We ran r²SCAN shifted to the HSE06 gap on Sr₂Pb₂ErCu₃O₈ (space group P4/mmm, No. 123) and found that its refractive index at 589 nm (across c) is 2.83 and its refractive index at 589 nm (along c) is 2.50.

When Y₈O₁₀(O₂)F₂ (space group P1̄, No. 2) is calculated with r2SCAN meta-GGA, the formation energy is -3.7 eV/atom.

We ran r2SCAN meta-GGA on ScMgAu (space group P6₃/mmc, No. 194) and found that its states at the Fermi level is 0.56 per eV per atom.

When CrMn₂Pt (space group P4/mmm, No. 123) is calculated with HSE06 hybrid DFT (remark: doubtful), the magnetic moment is 1.0 μB/atom.

We ran r²SCAN+rVV10 with HSE06 band edges on a film of LaOCl(001) on Gd₃BiO₃(100) (remark: 4f levels left out) and found that its valence offset (film less substrate) is -5.19 eV and its conduction offset (film less substrate) is -0.21 eV.

We ran r²SCAN+rVV10 on CsAgZn₂Cl₆ (space group C2/c, No. 15) and found that its mean Bader charge (Cs) is 0.88 e, its mean Bader charge (Ag) is 0.63 e, its mean Bader charge (Zn) is 1.18 e and its mean Bader charge (Cl) is -0.65 e.

When fluorine at the oxygen position (F_O) in potassium metatitanate (space group Cmcm, No. 63) (8e site at (0.37, 0, 0), most favorable growth conditions for the defect) is calculated with r²SCAN with HSE06 band edges, the formation energy with Fermi level in mid gap is -0.44 eV.

When an α-FeSi₂/Si(110) Schottky junction, with interfacial Pt is calculated with r²SCAN with HSE06 band edges (remark: this method failed its lab check), the electron barrier is 0.69 eV and the hole barrier is 0.43 eV.

When Bi₂(SeO₃)₂(SeO₄) (space group C2/c, No. 15) is calculated with r2SCAN meta-GGA, the rms displacement at 298 K (Bi, a) is 0.133 Å, the rms displacement at 298 K (Bi, b) is 0.114 Å, the rms displacement at 298 K (Bi, c) is 0.104 Å, the rms displacement at 298 K (Se, a) is 0.113 Å, the rms displacement at 298 K (Se, b) is 0.116 Å and the rms displacement at 298 K (Se, c) is 0.106 Å.

When BaFe2OS2 (space group Pmmn) is calculated with r2SCAN meta-GGA, the mean Bader charge (Ba) is 1.52 e, the mean Bader charge (Fe) is 1.08 e, the mean Bader charge (O) is -1.29 e and the mean Bader charge (S) is -1.20 e.

We ran HSE06 hybrid DFT on In4Al3P6Sb (space group Cm) (+4.5% shear strain between [001] and [010]) and found that its mean distance to the nearest neighbour is 2.435 Å, its shortest distance from Al to its first shell of neighbours is 2.365 Å and its longest distance from Al to its first shell of neighbours is 2.623 Å.

When Mo₆PtRh (space group Pm3̄, No. 200) is calculated with LDA (VWN), the density of states within about 0.2 eV of the Fermi level is 1.177 states/eV per atom.

We ran r2SCAN meta-GGA on Ba2TlTaO6 (space group Fm-3m) (+0.8% uniaxial strain along [001]) and found that its lowest optical phonon at the zone centre (negative if imaginary) is -91.66 cm⁻¹.

We ran HSE06+D3(BJ) on TiW₃S₅Te₃ (space group P3m1, No. 156) and found that its bulk modulus is 66 GPa.

When Sc4FeSb (space group C2/c) is calculated with r2SCAN meta-GGA, the log moment slope with log volume is 0.43 and the hydrostatic bulk modulus is 63.6 GPa.

We ran r2SCAN meta-GGA on Ta2MoTc (space group Fm-3m) and found that its calculated band gap is 0.0 eV.